Simulation summary

a HfNCl/GaGeTe van der Waals heterostructure was studied in r²SCAN+rVV10 with HSE06 band edges (remark: this method failed a lab check: barrier for holes), where its valence band step from the top layer to the bottom layer equals 2.216 eV.

Within r²SCAN+rVV10 with HSE06 band edges, MoSe2 on MoSi2N4 (remark: this method failed a lab check: barrier for holes) is found to have a valence band step from the top layer to the bottom layer of -0.396 eV.